Task: estimate the r²SCAN with HSE06's shift result for non-crystalline La2O3–Nb2O5 (75 mol% La2O3, 25 mol% Nb2O5) (remark: a learned potential made the glass).
Answer: computed optical band gap Eg from the Tauc plot 4.59 eV and n at 633 nm 2.098

Task: estimate the r²SCAN with HSE06's shift result for non-crystalline SiO2–Li2O (88.3 mol% SiO2, 11.7 mol% Li2O) (remark: a learned potential made the glass).
Answer: computed optical band gap Eg from the Tauc plot 7.302 eV and n at 633 nm 1.499

Task: estimate the r²SCAN with HSE06's shift result for non-crystalline La2O3–Nb2O5–TiO2 (39.2 mol% La2O3, 27.5 mol% Nb2O5, 33.3 mol% TiO2) (remark: a learned potential made the glass).
Answer: computed optical band gap Eg from the Tauc plot 4.56 eV and n at 633 nm 2.129

Q: What does r²SCAN with HSE06's shift give for non-crystalline SiO2–Al2O3–B2O3 (76.5 mol% SiO2, 19.1 mol% Al2O3, 4.3 mol% B2O3) (remark: a learned potential made the glass)?
A: The computed optical band gap Eg from the Tauc plot is 6.838 eV and the n at 633 nm is 1.486.